First-principles data

Within r2SCAN, wurtzite magnesium sulphide (P6_3mc) is found to have an energy difference ΔE with respect to the zincblende phase of -8.92 meV/atom.